Fe5(PO4)4 in No. 2 by r2SCAN+U, with PBEsol+U's ε∞ => static dielectric constant 9.1
Cs2PtC2(11-20) (P-3m1) contacted by LiPb(01-12) (R-3m) by r2SCAN+rVV10 with HSE06 band edges (remark: this method failed a lab check: a barrier's change between two metals on one substrate) => Schottky barrier height for electrons 0.728 eV, Schottky barrier height for holes 0.787 eV
Sr3Cu2O4 in P4/mmm by DFT (r2SCAN) => net magnetization 0.00 μB per atom
KMg2Cd2As3 in R-3m by r2SCAN+rVV10 => distance to the convex hull 0.0 meV/atom, energy of cohesion 2.63 eV/atom, D_calc 4.42 g/cc